First-principles data

compound & symmetry & case & theory & result \\
\hline
orthorhombic BiInLa2O7 & No. 74 & electrons as charge carriers & HSE06 + SOC & (S²σ/τ)_max at T = 300 K 2.6 ×10¹⁰ W/(m K² s); (S²σ/τ)_max at T = 600 K 7.0 ×10¹⁰ W/(m K² s); (S²σ/τ)_max at T = 900 K 12 ×10¹⁰ W/(m K² s) \\
orthorhombic AlSnSr2Te5 & No. 36 & - & r²SCAN+rVV10 & 5p-projected electron count per Te site in the occupied bands 4.8; normalized first moment of the occupied Te 5p projected density of states about EF -2.28 eV \\